Computed values

Rb5Ce2F12 [C2/m] by HSE06 -> maximum absolute site-projected moment within Ce spheres 0.48 μB
Ni(OH)F [R3m] by HSE06 -> maximum absolute site-projected moment within Ni spheres 1.72 μB
CsHgF4 [C2/c] by HSE06 -> maximum absolute site-projected moment within Hg spheres 0.35 μB, maximum absolute site-projected moment within F spheres 0.19 μB
FeWTe2 [P3m1] by HSE06 -> maximum absolute site-projected moment within Fe spheres 1.93 μB